Computed values

Calculations on Bi₆Se₄S₂Te₃ (#2) with r2SCAN+D3(BJ) yield a volume of the conventional unit cell (15 atoms) of 454.1 Å³.
With DFT-r2SCAN, we obtain for ZnBe₂S₃ (#43) a volume of the conventional unit cell of 1536 Å³, a number of atoms in the cell of 96 and a volume per atom of 16.00 Å³.
With DFT-r2SCAN, we obtain for Lu₄(Te₄O₁₀)(SO₄)₄ (#2) a volume of the conventional unit cell (Z = 1) of 552.9 Å³.
Calculations on In₆P₅As (#21) with GFN1-xTB (tight binding) yield a volume of the conventional unit cell of 643.9 Å³ and a number of atoms in the cell of 24.
Calculations on In2AlGaO6 (Cm) with SevenNet-l3i5 (machine-learned potential) yield a volume of the conventional unit cell of 250.6 Å³ and a number of formula units Z of 2.
With PET-MAD-S 1.6 (machine-learned potential), we obtain for Mg₂GaSbN₄ (#26) a volume of the conventional unit cell of 208.7 Å³ and a number of atoms in the cell of 16.
Calculations on HfSi2O6 (C222) with DFT-PBE yield a volume of the conventional unit cell (Z = 2) of 310.1 Å³.
Calculations on ZnSiP2 (Aem2) with DFT-r2SCAN yield a volume of the conventional unit cell (Z = 8) of 606.7 Å³.
With DFT-HSE06, we obtain for SrAgSi₃ (#42) a volume of the conventional unit cell of 395.0 Å³ and a number of atoms in the cell of 20.
With r2SCAN+rVV10, we obtain for Na₃CaIn₃Cl₈ (#166) a volume of the conventional unit cell (hexagonal axes) of 1242 Å³ and a number of atoms in the cell of 45.
Calculations on Pt₅InP (#123) with DFT (LDA) yield a volume of the conventional unit cell of 106.5 Å³, a number of formula units Z of 1 and a volume per atom of 15.21 Å³.
Calculations on Cs2NiFeO4 (P2221) with DFT-HSE06 yield a volume of the conventional unit cell (16 atoms) of 289.9 Å³ and a volume per atom of 18.12 Å³.